| Crystal | Space group | Method | Hull distance [meV atom⁻¹] | Crystal binding energy relative to isolated atoms [eV/atom] | DOS at EF [per eV per atom] | Sommerfeld parameter γ from the bare DOS at EF [mJ/(mol K²)] | Calculated density [g/cc] | Formation energy with SOC [eV/atom] |
|---|---|---|---|---|---|---|---|---|
| monoclinic intermetallic Ba5Sn4 | C2/m | DFT-r2SCAN | 27 | 3.38 | 0.19 | 3.96 | 5.20 | -0.798 |